Calculated properties

formula, space group, method, site magnetic moment (max.) [Bohr magnetons], μ_0M_s [T], magnitude of the spin polarisation P at the Fermi energy [%], ferromagnetic stabilization energy relative to the lowest competing magnetic order [meV per magnetic atom]
tetragonal Cu2Ca5N6, "I4/mmm, tetragonal", r²SCAN, 0.38, 0.22, 37, 43